DFT results

| compound | symmetry | case | functional | κL along a in a single 100 nm grain [W/(m·K)] | lattice contribution to the thermal conductivity along b within one grain of size 100 nm [W/(m·K)] | single-grain lattice thermal conductivity κl (c axis, 100 nm grain) [W/(m·K)] |
|---|---|---|---|---|---|---|
| GeRuS | Pmn2_1 | calculated at 600 K | r²SCAN | 9.1 | 5.7 | 5.7 |
| NiGa(BO3)2 | P-1 | at 600 K | r2SCAN+U | 6.6 | 5.6 | 5.0 |